DFT results

CsICl6 in C2/c by r²SCAN+rVV10 -> Pugh's ratio B/G 1.76, longitudinal sound velocity 2.72 km s⁻¹, transverse sound velocity 1.54 km s⁻¹, average sound velocity 1.72 km s⁻¹, T_D 165 K, minimum phonon thermal conductivity 0.34 W m-1 K-1
Nb3Ir4Ga in P4/mmm by r2SCAN meta-GGA (remark: metallic, and in good metals electrons carry most of the heat) -> Pugh's ratio B/G 2.35, longitudinal sound velocity 5.30 km s⁻¹, transverse sound velocity 2.76 km s⁻¹, average sound velocity 3.09 km s⁻¹, T_D 370 K, minimum phonon thermal conductivity 0.98 W m-1 K-1
LaRhGeSi2 in I4mm by r2SCAN meta-GGA (remark: metallic, and in good metals electrons carry most of the heat) -> Pugh's ratio B/G 1.91, longitudinal sound velocity 5.45 km s⁻¹, transverse sound velocity 3.03 km s⁻¹, average sound velocity 3.37 km s⁻¹, T_D 379 K, minimum phonon thermal conductivity 0.91 W m-1 K-1
Sc4PdGa12 in Im-3m by r2SCAN meta-GGA (remark: metallic, and in good metals electrons carry most of the heat) -> Pugh's ratio B/G 1.76, longitudinal sound velocity 5.06 km s⁻¹, transverse sound velocity 2.88 km s⁻¹, average sound velocity 3.20 km s⁻¹, T_D 370 K, minimum phonon thermal conductivity 0.91 W m-1 K-1
CoAl2 in P4/mmm by r2SCAN meta-GGA (remark: metallic, and in good metals electrons carry most of the heat) -> Pugh's ratio B/G 1.63, longitudinal sound velocity 7.55 km s⁻¹, transverse sound velocity 4.38 km s⁻¹, average sound velocity 4.86 km s⁻¹, T_D 592 K, minimum phonon thermal conductivity 1.5 W m-1 K-1
Ca2MnPd4Ge3 in P-4m2 by r2SCAN meta-GGA (remark: metallic, and in good metals electrons carry most of the heat) -> Pugh's ratio B/G 3.81, longitudinal sound velocity 4.38 km s⁻¹, transverse sound velocity 1.93 km s⁻¹, average sound velocity 2.18 km s⁻¹, T_D 244 K, minimum phonon thermal conductivity 0.65 W m-1 K-1
Ba5GaI5 in C2/m by r²SCAN+rVV10 (remark: metallic, and in good metals electrons carry most of the heat) -> Pugh's ratio B/G 1.69, longitudinal sound velocity 2.33 km s⁻¹, transverse sound velocity 1.34 km s⁻¹, average sound velocity 1.49 km s⁻¹, T_D 123 K, minimum phonon thermal conductivity 0.21 W m-1 K-1
NiAl8 in I4/mmm by r2SCAN meta-GGA (remark: metallic, and in good metals electrons carry most of the heat) -> Pugh's ratio B/G 2.56, longitudinal sound velocity 6.90 km s⁻¹, transverse sound velocity 3.50 km s⁻¹, average sound velocity 3.92 km s⁻¹, T_D 473 K, minimum phonon thermal conductivity 1.3 W m-1 K-1
MgMn3O(PO4)3 in P21/m by r²SCAN+U -> Pugh's ratio B/G 1.99, longitudinal sound velocity 6.69 km s⁻¹, transverse sound velocity 3.67 km s⁻¹, average sound velocity 4.09 km s⁻¹, T_D 546 K, minimum phonon thermal conductivity 1.6 W m-1 K-1
La5ZnGa2 in I4/mcm by r2SCAN meta-GGA (remark: metallic, and in good metals electrons carry most of the heat) -> Pugh's ratio B/G 2.61, longitudinal sound velocity 3.08 km s⁻¹, transverse sound velocity 1.55 km s⁻¹, average sound velocity 1.74 km s⁻¹, T_D 167 K, minimum phonon thermal conductivity 0.36 W m-1 K-1
SrPd4Sb12 in Im-3 by r²SCAN+rVV10 (remark: metallic, and in good metals electrons carry most of the heat) -> Pugh's ratio B/G 3.43, longitudinal sound velocity 3.83 km s⁻¹, transverse sound velocity 1.76 km s⁻¹, average sound velocity 1.98 km s⁻¹, T_D 200 K, minimum phonon thermal conductivity 0.47 W m-1 K-1
NbPd9Ag2 in P4/mmm by r2SCAN meta-GGA (remark: metallic, and in good metals electrons carry most of the heat) -> Pugh's ratio B/G 2.98, longitudinal sound velocity 4.67 km s⁻¹, transverse sound velocity 2.25 km s⁻¹, average sound velocity 2.53 km s⁻¹, T_D 302 K, minimum phonon thermal conductivity 0.82 W m-1 K-1
SrRhPtGe2 in P4/nmm by r2SCAN meta-GGA (remark: metallic, and in good metals electrons carry most of the heat) -> Pugh's ratio B/G 2.37, longitudinal sound velocity 4.40 km s⁻¹, transverse sound velocity 2.29 km s⁻¹, average sound velocity 2.56 km s⁻¹, T_D 285 K, minimum phonon thermal conductivity 0.70 W m-1 K-1
KCN (potassium cyanide) in R3m by r2SCAN meta-GGA -> Pugh's ratio B/G 2.93, longitudinal sound velocity 4.00 km s⁻¹, transverse sound velocity 1.94 km s⁻¹, average sound velocity 2.18 km s⁻¹, T_D 242 K, minimum phonon thermal conductivity 0.61 W m-1 K-1; vs observed: KCN (NaCl type, Fm-3m): Debye temperature 123 K (from elastic constants)
FePd2Au in P4/mmm by r2SCAN meta-GGA (remark: metallic, and in good metals electrons carry most of the heat) -> Pugh's ratio B/G 2.66, longitudinal sound velocity 4.54 km s⁻¹, transverse sound velocity 2.27 km s⁻¹, average sound velocity 2.55 km s⁻¹, T_D 308 K, minimum phonon thermal conductivity 0.83 W m-1 K-1
Mg2Rh4InGe in P4/mmm by r2SCAN meta-GGA (remark: metallic, and in good metals electrons carry most of the heat) -> Pugh's ratio B/G 1.93, longitudinal sound velocity 5.57 km s⁻¹, transverse sound velocity 3.08 km s⁻¹, average sound velocity 3.43 km s⁻¹, T_D 417 K, minimum phonon thermal conductivity 1.1 W m-1 K-1
La2PdGa10 in I4/mmm by r2SCAN meta-GGA (remark: metallic, and in good metals electrons carry most of the heat) -> Pugh's ratio B/G 2.15, longitudinal sound velocity 4.30 km s⁻¹, transverse sound velocity 2.30 km s⁻¹, average sound velocity 2.57 km s⁻¹, T_D 284 K, minimum phonon thermal conductivity 0.68 W m-1 K-1
GaAl3As4 in P-43m by r2SCAN meta-GGA -> Pugh's ratio B/G 1.65, longitudinal sound velocity 5.76 km s⁻¹, transverse sound velocity 3.33 km s⁻¹, average sound velocity 3.70 km s⁻¹, T_D 388 K, minimum phonon thermal conductivity 0.86 W m-1 K-1
C6H12O14P2Zn in P-1 by r²SCAN+rVV10 -> Pugh's ratio B/G 1.70, longitudinal sound velocity 4.72 km s⁻¹, transverse sound velocity 2.71 km s⁻¹, average sound velocity 3.01 km s⁻¹, T_D 431 K, minimum phonon thermal conductivity 1.3 W m-1 K-1
Zn2GeO4 (zinc germanate) in R-3 by r2SCAN meta-GGA -> Pugh's ratio B/G 4.09, longitudinal sound velocity 5.83 km s⁻¹, transverse sound velocity 2.50 km s⁻¹, average sound velocity 2.83 km s⁻¹, T_D 356 K, minimum phonon thermal conductivity 1.1 W m-1 K-1
Ca2RuPt3Si4 in P-4m2 by r2SCAN meta-GGA (remark: metallic, and in good metals electrons carry most of the heat) -> Pugh's ratio B/G 2.37, longitudinal sound velocity 5.16 km s⁻¹, transverse sound velocity 2.68 km s⁻¹, average sound velocity 3.00 km s⁻¹, T_D 347 K, minimum phonon thermal conductivity 0.88 W m-1 K-1
Ca2GaSi in P21/m by r2SCAN meta-GGA (remark: metallic, and in good metals electrons carry most of the heat) -> Pugh's ratio B/G 1.31, longitudinal sound velocity 5.78 km s⁻¹, transverse sound velocity 3.56 km s⁻¹, average sound velocity 3.93 km s⁻¹, T_D 400 K, minimum phonon thermal conductivity 0.84 W m-1 K-1
C13H14Cl2N2Zn in P21/m by r²SCAN+rVV10 -> Pugh's ratio B/G 3.72, longitudinal sound velocity 3.16 km s⁻¹, transverse sound velocity 1.41 km s⁻¹, average sound velocity 1.59 km s⁻¹, T_D 217 K, minimum phonon thermal conductivity 0.70 W m-1 K-1
Ca5Ir in Pnma by r2SCAN meta-GGA (remark: metallic, and in good metals electrons carry most of the heat) -> Pugh's ratio B/G 1.63, longitudinal sound velocity 3.80 km s⁻¹, transverse sound velocity 2.21 km s⁻¹, average sound velocity 2.45 km s⁻¹, T_D 225 K, minimum phonon thermal conductivity 0.44 W m-1 K-1
Cr4OF11 in P1 by r²SCAN+U -> Pugh's ratio B/G 1.00, longitudinal sound velocity 5.49 km s⁻¹, transverse sound velocity 3.60 km s⁻¹, average sound velocity 3.94 km s⁻¹, T_D 521 K, minimum phonon thermal conductivity 1.4 W m-1 K-1
Fe5IrPt2 in I4/mmm by r2SCAN meta-GGA (remark: metallic, and in good metals electrons carry most of the heat) -> Pugh's ratio B/G 3.44, longitudinal sound velocity 4.69 km s⁻¹, transverse sound velocity 2.15 km s⁻¹, average sound velocity 2.42 km s⁻¹, T_D 303 K, minimum phonon thermal conductivity 0.88 W m-1 K-1
LaSc3 in P-6m2 by r2SCAN meta-GGA (remark: metallic, and in good metals electrons carry most of the heat) -> Pugh's ratio B/G 2.10, longitudinal sound velocity 4.20 km s⁻¹, transverse sound velocity 2.27 km s⁻¹, average sound velocity 2.53 km s⁻¹, T_D 249 K, minimum phonon thermal conductivity 0.53 W m-1 K-1
Ta2Fe3Ru in P63/mmc by r2SCAN meta-GGA (remark: metallic, and in good metals electrons carry most of the heat) -> Pugh's ratio B/G 2.49, longitudinal sound velocity 4.93 km s⁻¹, transverse sound velocity 2.52 km s⁻¹, average sound velocity 2.82 km s⁻¹, T_D 349 K, minimum phonon thermal conductivity 0.96 W m-1 K-1
Ca2CuZn4Ga3 in P-4m2 by r2SCAN meta-GGA (remark: metallic, and in good metals electrons carry most of the heat) -> Pugh's ratio B/G 2.53, longitudinal sound velocity 4.32 km s⁻¹, transverse sound velocity 2.20 km s⁻¹, average sound velocity 2.47 km s⁻¹, T_D 278 K, minimum phonon thermal conductivity 0.70 W m-1 K-1
BaAu2GeS4 in I222 by r²SCAN+rVV10 -> Pugh's ratio B/G 3.16, longitudinal sound velocity 2.95 km s⁻¹, transverse sound velocity 1.39 km s⁻¹, average sound velocity 1.57 km s⁻¹, T_D 160 K, minimum phonon thermal conductivity 0.38 W m-1 K-1
C24H23BrO3 in P1 by r²SCAN+rVV10 -> Pugh's ratio B/G 2.85, longitudinal sound velocity 3.37 km s⁻¹, transverse sound velocity 1.65 km s⁻¹, average sound velocity 1.85 km s⁻¹, T_D 260 K, minimum phonon thermal conductivity 0.83 W m-1 K-1
Sc3TiIn4 in P4/mmm by r2SCAN meta-GGA (remark: metallic, and in good metals electrons carry most of the heat) -> Pugh's ratio B/G 1.54, longitudinal sound velocity 4.81 km s⁻¹, transverse sound velocity 2.84 km s⁻¹, average sound velocity 3.14 km s⁻¹, T_D 337 K, minimum phonon thermal conductivity 0.76 W m-1 K-1